First-principles data

Pb (Fm-3m) was studied in PBEsol+SOC, where its ⟨v_F²⟩^(1/2) equals 1.30 ×10⁶ m/s, its ħω_ln equals 4.8 meV, its λ-weighted rms phonon frequency √⟨ω²⟩ equals 5.4 meV, its λ⟨ω²⟩ equals 46 meV², its phonon energy at 50% of the integrated e-ph coupling strength λ equals 4.6 meV and its maximum phonon energy equals 8.5 meV. Cs2Cd2Te2S (C2/m, No. 12) was studied in r2SCAN+rVV10, where its shear modulus G equals 11 GPa and its elastic modulus (E) equals 27 GPa.